First-principles data

* As2Te2Se (R-3m): r²SCAN+rVV10 conventional cell volume (hexagonal axes) 400.1 Å³, number of atoms in the cell 15
* NiAl2 (I4/mmm): PBE conventional cell volume (6 atoms) 80.97 Å³, volume per atom 13.50 Å³
* Lu8MnZn3 (P63mc): PBE conventional cell volume 565.4 Å³, number of formula units Z 2
* PdGe (P213): LDA conventional cell volume (Z = 4) 120.6 Å³
* TiNiCu2 (P21/m): r²SCAN conventional cell volume (Z = 2) 98.96 Å³
* NaLiMo2O2Br2F8 (P-1): r²SCAN+rVV10 conventional cell volume 500.8 Å³, number of formula units Z 2, volume per atom 15.65 Å³
* olivine-type LiMgPO4: r²SCAN conventional cell volume (28 atoms) 277.5 Å³, volume per atom 9.910 Å³
* ScIrGa2 (Cmcm): PET-OMat-S (machine-learned potential) conventional cell volume (Z = 4) 273.5 Å³, volume per atom 17.09 Å³
* ZrMn6GaGe5 (P-6m2): r²SCAN conventional cell volume (13 atoms) 184.6 Å³
* Tb4GaSbS9 (Aea2): vdW-DF-cx conventional cell volume 2564 Å³, number of atoms in the cell 120, volume per atom 21.37 Å³
* Ba2CaPb3S6 (C2/m): PBEsol conventional cell volume (Z = 2) 654.0 Å³, volume per atom 27.25 Å³
* K3Na3Bi2 (P4/nmm): r²SCAN+rVV10 conventional cell volume 510.1 Å³, number of formula units Z 2, volume per atom 31.88 Å³